Formula  Space group  System  Functional  (PF/τ)_max (300 K) [×10¹⁰ W/(m K² s)]  (PF/τ)_max (600 K) [×10¹⁰ W/(m K² s)]  (PF/τ)_max (900 K) [×10¹⁰ W/(m K² s)]
B6O12SZn4  I-43m, #217  free carriers (electrons)  r2SCAN+SOC  2.9  7.9  14